First-principles data

Y₂LuInO [#123] by SevenNet-l3i5 (machine-learned potential) => cell volume (5 atoms) 107.8 Å³
Zn₄TeSe₂S [#121] by HSE06 hybrid DFT => cell volume 378.2 Å³, number of formula units Z 2